DFT results

Q: What does r2SCAN give for Zr2PdC [Cmcm]?
A: The minimum Zr–C interatomic distance is 2.29 Å and the minimum Zr–Pd interatomic distance is 2.75 Å.

Q: What does r2SCAN+rVV10 give for monoclinic InBr2F [C2/m, no. 12]?
A: The minimum In–F interatomic distance is 2.13 Å and the minimum In–Br interatomic distance is 2.66 Å.

Q: What does r2SCAN give for monoclinic LiGa2NbO6 [C2/c, no. 15]?
A: The minimum Ga–O interatomic distance is 1.82 Å, the minimum Nb–O interatomic distance is 1.92 Å and the minimum Li–O interatomic distance is 2.11 Å.

Q: What does r2SCAN+rVV10 give for CsLi2BiI6 [R-3]?
A: The minimum Li–I interatomic distance is 2.98 Å, the minimum Bi–I interatomic distance is 3.08 Å and the minimum Cs–I interatomic distance is 3.81 Å.

Task: estimate the r2SCAN+U result for triclinic Rb2TlNp2O7 [P-1, no. 2].
Answer: minimum Np–O interatomic distance 1.91 Å, minimum Rb–O interatomic distance 2.85 Å and minimum Tl–O interatomic distance 3.04 Å

Q: What does r2SCAN give for monoclinic Ba5Ca [C2/m, no. 12]?
A: The minimum Ba–Ca interatomic distance is 4.18 Å and the minimum Ba–Ba interatomic distance is 4.32 Å.

Task: estimate the r2SCAN result for rhombohedral Na4Y3US8 [R-3m, no. 166].
Answer: minimum Y–S interatomic distance 2.76 Å, minimum U–S interatomic distance 2.81 Å and minimum Na–S interatomic distance 2.89 Å

Q: What does r2SCAN+rVV10 give for monoclinic Cs2Ho2PuS6 [C2/m, no. 12]?
A: The minimum Pu–S interatomic distance is 2.70 Å, the minimum Ho–S interatomic distance is 2.72 Å and the minimum Cs–S interatomic distance is 3.49 Å.

Task: estimate the r2SCAN result for tetragonal TiMoPt2 [P4/mmm, no. 123].
Answer: minimum Pt–Pt interatomic distance 2.74 Å and minimum Ti–Mo interatomic distance 2.74 Å

Q: What does r2SCAN+U give for monoclinic CaWF5 [C2/c, no. 15]?
A: The minimum W–F interatomic distance is 2.04 Å and the minimum Ca–F interatomic distance is 2.19 Å.

Q: What does r2SCAN give for orthorhombic Th2S3 (thorium sesquisulfide) [Pnma, no. 62]?
A: The minimum Th–S interatomic distance is 2.86 Å.

Q: What does r2SCAN give for monoclinic Rb2SiH4 [P21/m, no. 11]?
A: The minimum Si–H interatomic distance is 1.53 Å and the minimum Rb–H interatomic distance is 2.91 Å.

Task: estimate the r2SCAN result for orthorhombic platinum silicide.
Answer: minimum Pt–Si interatomic distance 2.42 Å

Task: estimate the r2SCAN result for orthorhombic Ca3LaB24 [Cmmm, no. 65].
Answer: minimum B–B interatomic distance 1.66 Å, minimum Ca–B interatomic distance 3.02 Å and minimum La–B interatomic distance 3.04 Å

Task: estimate the r2SCAN result for rhombohedral Hf2Ta5Fe6 [R-3m, no. 166].
Answer: minimum Fe–Fe interatomic distance 2.45 Å, minimum Ta–Ta interatomic distance 2.53 Å, minimum Ta–Fe interatomic distance 2.60 Å and minimum Hf–Ta interatomic distance 2.83 Å

Task: estimate the r2SCAN result for monoclinic CaAg3In2 [C2/m, no. 12].
Answer: minimum Ag–In interatomic distance 2.75 Å, minimum Ag–Ag interatomic distance 2.79 Å and minimum Ca–Ag interatomic distance 3.23 Å

Task: estimate the r2SCAN result for monoclinic Zr6As2O [C2/m, no. 12].
Answer: minimum Zr–O interatomic distance 2.27 Å and minimum Zr–As interatomic distance 2.74 Å

Task: estimate the r2SCAN+rVV10 result for monoclinic FrV5Te8 [C2/m, no. 12].
Answer: minimum V–Te interatomic distance 2.66 Å and minimum Fr–Te interatomic distance 3.80 Å

Task: estimate the r2SCAN+rVV10 result for C4H6ClN3O5 [Pca21].
Answer: minimum H–N interatomic distance 1.01 Å, minimum C–H interatomic distance 1.08 Å, minimum C–O interatomic distance 1.22 Å, minimum C–N interatomic distance 1.31 Å and minimum O–Cl interatomic distance 1.44 Å

Q: What does r2SCAN+rVV10 give for trigonal Li2PtBr6 [P-31m, no. 162]?
A: The minimum Pt–Br interatomic distance is 2.49 Å and the minimum Li–Br interatomic distance is 2.67 Å.

Q: What does r2SCAN give for orthorhombic Sc4TeS2 [Cmcm, no. 63]?
A: The minimum Sc–S interatomic distance is 2.48 Å and the minimum Sc–Te interatomic distance is 2.90 Å.

Task: estimate the r2SCAN result for tetragonal MgPd4Cu3 [P4/mmm, no. 123].
Answer: minimum Pd–Cu interatomic distance 2.59 Å and minimum Mg–Pd interatomic distance 2.63 Å

Q: What does r2SCAN+rVV10 give for rhombohedral NaAg2YCl6 [R3, no. 146]?
A: The minimum Y–Cl interatomic distance is 2.63 Å, the minimum Ag–Cl interatomic distance is 2.65 Å and the minimum Na–Cl interatomic distance is 2.71 Å.

Task: estimate the r2SCAN result for monoclinic La6Zr8F47 [C2, no. 5].
Answer: minimum Zr–F interatomic distance 2.00 Å and minimum La–F interatomic distance 2.31 Å

Task: estimate the r2SCAN result for orthorhombic Sr3Pd [Pnma, no. 62].
Answer: minimum Sr–Pd interatomic distance 3.07 Å

Task: estimate the r2SCAN result for monoclinic LiTaAs2O6 [C2, no. 5].
Answer: minimum As–O interatomic distance 1.78 Å, minimum Ta–O interatomic distance 1.91 Å and minimum Li–O interatomic distance 2.01 Å

Q: What does r2SCAN give for tetragonal Sc2RuGa [P4/mmm, no. 123]?
A: The minimum Sc–Ru interatomic distance is 2.77 Å and the minimum Sc–Ga interatomic distance is 2.90 Å.

Task: estimate the r2SCAN result for hexagonal YMgAg [P-62m, no. 189].
Answer: minimum Mg–Ag interatomic distance 2.79 Å and minimum Y–Ag interatomic distance 3.10 Å

Q: What does r2SCAN give for YAg2In [P63/mmc]?
A: The minimum Ag–Ag interatomic distance is 2.85 Å, the minimum Ag–In interatomic distance is 2.86 Å and the minimum Y–Ag interatomic distance is 3.06 Å.

Task: estimate the r2SCAN result for Sr18La2MgRu9O40 [C2/m].
Answer: minimum Mg–O interatomic distance 1.94 Å, minimum Ru–O interatomic distance 1.94 Å, minimum Sr–O interatomic distance 2.34 Å and minimum La–O interatomic distance 2.50 Å

Q: What does r2SCAN give for Na2CdOTe [P4/mmm]?
A: The minimum Cd–O interatomic distance is 2.23 Å, the minimum Na–O interatomic distance is 2.33 Å and the minimum Na–Te interatomic distance is 3.22 Å.

Task: estimate the r2SCAN result for monoclinic LaCuAl [P21/c, no. 14].
Answer: minimum Cu–Al interatomic distance 2.47 Å and minimum La–Cu interatomic distance 2.88 Å